DFT results

According to DFT (PBE), Ga$_{5}$AlP$_{6}$ (No. 156) has a volume of the unit cell of 250.4 Å³ and a number of atoms in the cell of 12.